First-principles data

Within DFT-r2SCAN, Gd8Lu7CrO24 (P-1, No. 2) is found to have a density of 9.03 g/cm³, an energy above competing phases of 54 meV/atom and a cohesive energy of 7.01 eV/atom. Within r²SCAN+rVV10, CaYTeSe (R3m, No. 160) is found to have a plasma frequency of 3.85 eV, a rms Fermi velocity of 6.12 ×10⁵ m/s, a resistivity times mean free path of 21.2 ×10⁻¹⁶ Ω m², a lowest plasma frequency of 3.12 eV, a highest plasma frequency of 4.16 eV and a resistivity times mean free path along best axis of 18.3 ×10⁻¹⁶ Ω m². Electrons in Mg2Zn3SeS4 (I-4m2) was studied in r²SCAN + SOC, where its Seebeck coefficient at 900 K (doping 1e+18 per cm³) equals -446 μV/K, its Seebeck coefficient at 900 K (doping 1e+19 per cm³) equals -253 μV/K and its Seebeck coefficient at 900 K (doping 1e+20 per cm³) equals -94 μV/K. PbUCl6 (P-31c, No. 163) was studied in r²SCAN+U, where its magnetic moment equals 0.25 μB per atom. IrCo4Al5 (P4/mmm, No. 123) was studied in vdW-DF3-opt1, where its calculated band gap equals 0.00 eV. Within DFT-PBEsol, the point defect Cd(Au) (5-fold site) in Sr2Au3Ga4Bi (C222, No. 21) (1 out of 9) is found to have a density of states within about 0.4 eV of the Fermi level of 0.367 states/eV per atom. Within r²SCAN+rVV10, Li2CaPaF8 (I-4, No. 82) is found to have a bulk modulus of 77 GPa. Within DFT-r2SCAN, La2Pt3Zn (Fmmm) is found to have a nearest neighbours (Pt–Zn) of 2.48 Å and a nearest neighbours (La–Pt) of 3.08 Å. Within r²SCAN+U+rVV10, struvite-type NH4NiPO4·6H2O is found to have a nearest neighbours (H–O) of 0.98 Å, a nearest neighbours (N–H) of 1.02 Å, a nearest neighbours (P–O) of 1.54 Å and a nearest neighbours (Ni–O) of 2.04 Å. Hf8Co3Pd (C222, No. 21) was studied in DFT-r2SCAN, where its electrons per atom (filled shells, Hf 5d) equals 3.0, its band centre from the Fermi level (filled shells, Hf 5d) equals -1.84 eV, its electrons per atom (filled shells, Co 3d) equals 7.8, its band centre from the Fermi level (filled shells, Co 3d) equals -2.15 eV, its electrons per atom (filled shells, Pd 4d) equals 9.1 and its band centre from the Fermi level (filled shells, Pd 4d) equals -4.56 eV. Within DFT-r2SCAN, TaVMn2 (P4/mmm, No. 123) is found to have a calculated band gap with spin-orbit coupling of 0.00 eV. LiBa3RuNb4O15 (Cm) was studied in PBEsol+DMFT at 600 K, where its magnetic ions' share of the states at the poorer edge of the gap by DMFT, taken as 0 if there is no gap or a wide band sets it equals 0.00 %.